[r²SCAN] SrTc2O8 (R-3): cell volume per atom = 16.3 Å^3/atom
[r²SCAN] Rh₅CuAl₄ (#123): ΔEf = -0.95 eV per atom
[UppASD on a fit to orders in HSE06] ordered Ba₀.₅Sr₀.₅Fe₂O₄ (#162): Néel temperature TN adopted in atomistic spin dynamics (ASD) = 726 K, highest magnon frequency at room temperature = 28.8 THz, highest-energy magnon linewidth at room temperature = 2.0 THz
[r²SCAN] Zr₂AgCd (#123): minimum optical phonon frequency ω_min at the Γ point (imaginary modes negative) = 90.93 cm^-1